compound	symmetry	theory	result
Pd4Ga	Fdd2	r²SCAN	states at the Fermi level per eV per atom of its element (Pd 4d) 0.42; states at the Fermi level per eV per atom of its element (Ga 4s) 0.083; states at the Fermi level per eV per atom of its element (Ga 4p) 0.28
monoclinic Na2ZnGeO4	Pc	r²SCAN	energy above hull 0.0 meV/atom; cohesive energy 4.25 eV/atom; density 3.89 g/cm³
orthorhombic TaAsPCl13	Cmc2_1	HSE	computed band gap 3.95 eV
Sr3In4Al2	C2/m	r²SCAN	mean Bader basin volume (Sr) 21.4 Å³; mean Bader basin volume (In) 37.5 Å³; mean Bader basin volume (Al) 24.0 Å³